crystal, space group, functional, remark, result
CuAg₂Zn₃, #65, r²SCAN, -, unit cell volume 348.2 Å³; number of atoms in the cell 24
NaCl-type copper(II) oxide, -, PBEsol, -, volume of the conventional unit cell 72.92 Å³; number of formula units Z 4; volume per atom 9.115 Å³
Hf2CSe, P63/mmc, r²SCAN, -, volume of the unit cell (Z = 2) 126.2 Å³; volume per atom 15.78 Å³
Gd₄IrGa₁₂, #229, PBE+U, -, volume of the unit cell (34 atoms) 655.5 Å³
NaLi₅Sn₂, #123, r²SCAN, -, volume of the conventional unit cell (8 atoms) 153.0 Å³
Cs₃Na₃Sb₂, #156, MACE-MPA-0 (machine-learned potential), -, unit cell volume 366.9 Å³; number of formula units Z 1
CF4, Fdd2, rev-vdW-DF2, -, volume of the conventional unit cell (Z = 8) 523.2 Å³
Pb₆HgTe₇, #139, MACE-MPA-0 (machine-learned potential), -, unit cell volume (28 atoms) 970.3 Å³; volume per atom 34.65 Å³
NbAl, P4/mmm, MACE-MPA-0 (machine-learned potential), -, volume of the conventional unit cell 33.74 Å³; number of atoms in the cell 2
Nb₂Co₃Ge, #194, PET-OMat-S (machine-learned potential), -, unit cell volume 159.2 Å³; number of formula units Z 2
AgTlSe2, R-3m, mBEEF, -, "volume of the conventional unit cell (hexagonal axes, Z = 3) 281.7 Å³; volume per atom 23.47 Å³"
Pt₂CdGa, #123, AM05, -, conventional cell volume 62.24 Å³; number of atoms in the cell 4
Cs₄CdZnSi₂, #12, MACE-MPA-0 (machine-learned potential), -, unit cell volume 631.2 Å³; number of atoms in the cell 16
Al₄N₂SbP, #6, r²SCAN, -, unit cell volume (Z = 1) 129.4 Å³
CoCu, P-3m1, PBEsol, -, unit cell volume 43.46 Å³; number of formula units Z 2; volume per atom 10.87 Å³
YFe₂Ge₂, #139, HSE06, doubtful: it relaxed to a cell whose proportions differ from the given one's by over 8%, unit cell volume 170.9 Å³; number of atoms in the cell 10
Mg₄Pt₂InAl, #187, r²SCAN, -, conventional cell volume 149.6 Å³; number of formula units Z 1
K2Na2Cu4Te3Se, Cm, r²SCAN, -, conventional cell volume (24 atoms) 602.6 Å³; volume per atom 25.11 Å³
MnFe₂Co₃, #164, r²SCAN, -, unit cell volume 69.00 Å³; number of atoms in the cell 6
K₅Pt₂H₂S₄O₁₂Cl₄F, #8, r²SCAN, -, unit-cell volume 1106 Å³; number of formula units Z 2; volume per atom 18.44 Å³
CaCdS2, R-3m, r²SCAN+rVV10, -, unit-cell volume (hexagonal axes) 256.4 Å³; number of formula units Z 3; volume per atom 21.37 Å³
La₈Se₃S₉, #6, HSE06, -, unit-cell volume 514.9 Å³; number of atoms in the cell 20
WMo₂, #164, PET-OMAD-S (machine-learned potential), -, cell volume V 46.39 Å³; number of formula units Z 1
SnGeO₄, #113, PBE, -, unit-cell volume (12 atoms) 136.0 Å³
RbKSb2S4, C2, r²SCAN, -, volume of the conventional unit cell (16 atoms) 505.2 Å³
MgZn₃Hg₂S₆, #1, HSE06, -, cell volume 266.8 Å³; number of formula units Z 1
Sc₂Zr₃Ti₃P₄, #25, HSE06, -, unit cell volume 203.1 Å³; number of formula units Z 1
Cu₂AlS₃, #9, r²SCAN, -, volume of the conventional unit cell 434.4 Å³; number of formula units Z 4
Ga4NPAs2, Fmm2, PET-OMAD-S+D3(BJ) (machine-learned potential), -, unit cell volume 580.9 Å³; number of atoms in the cell 32
ZnTi₂P₂Cl₂, #8, PBE, -, conventional cell volume 285.6 Å³; number of atoms in the cell 14
ScCo₆Ge₆, #191, PBE, -, unit cell volume (Z = 1) 171.8 Å³
Cu₂In₂SiS₆, #9, r²SCANh, -, conventional cell volume 914.3 Å³; number of formula units Z 4